First-principles data

Task: estimate the PET-MAD-S 1.6 (machine-learned potential) result for Cd1 La1 Y1 (space group Cmcm).
Answer: volume of the conventional unit cell (12 atoms) 362.7 Å³

Task: estimate the DFT (r2SCAN) result for Se1 Sn1 (space group P6₃mc).
Answer: volume of the conventional unit cell 123.1 Å³ and number of atoms in the cell 4

Task: estimate the BLYP result for C15 YbAl₂.
Answer: volume of the conventional unit cell 510.5 Å³ and number of formula units Z 8

Task: estimate the DFT (r2SCAN) result for Al3 Ba1 Pd2 (space group Cmcm).
Answer: cell volume V 485.5 Å³ and number of atoms in the cell 24

Task: estimate the PET-MAD-S 1.6 (machine-learned potential) result for WAs2 (space group Pa-3).
Answer: unit cell volume (Z = 4) 238.4 Å³

Q: What does DFT (r2SCAN) give for B1 F4 Na1 (space group I4̄2m)?
A: The unit-cell volume is 138.0 Å³ and the number of atoms in the cell is 12.

Task: estimate the DFT (r2SCAN) result for ilmenite-type CaPbO₃.
Answer: unit cell volume (hexagonal axes) 433.8 Å³, number of formula units Z 6 and volume per atom 14.46 Å³

Task: estimate the Tersoff (force field) result for 3C-SiC (space group F4̄3m).
Answer: volume of the conventional unit cell (8 atoms) 78.38 Å³ and volume per atom 9.797 Å³

Q: What does PET-OMat-S (machine-learned potential) give for Ti2RhPtGe2 (space group P-6m2)?
A: The unit cell volume (6 atoms) is 91.61 Å³ and the volume per atom is 15.27 Å³.

Task: estimate the DFT (LDA) result for Ca1 Mg1 S2 (space group P4/mmm).
Answer: unit cell volume 77.99 Å³, number of formula units Z 1 and volume per atom 19.50 Å³

Q: What does DFT (LDA) give for GaAl2P3 (space group P3m1)?
A: The unit cell volume (Z = 1) is 120.5 Å³.

Q: What does r2SCAN+U give for F6 Fe1 Sc1 (space group R3̄)?
A: The unit cell volume (hexagonal axes) is 335.3 Å³ and the number of atoms in the cell is 24.

Task: estimate the PET-MAD-S 1.6 (machine-learned potential) result for C15 ZrZn₂ (space group Fd3̄m).
Answer: conventional cell volume (24 atoms) 393.8 Å³

Q: What does optB88-vdW give for 2H-SiGe?
A: The volume of the conventional unit cell (4 atoms) is 88.66 Å³ and the volume per atom is 22.17 Å³.

Q: What does DFT (PBE) give for Br2 Cl1 Cu1 Na2 (space group P3m1)?
A: The volume of the conventional unit cell (6 atoms) is 140.4 Å³.

Task: estimate the BEEF-vdW result for Ni1 Si3 Ti1 (space group Cmmm).
Answer: unit cell volume 286.4 Å³ and number of atoms in the cell 20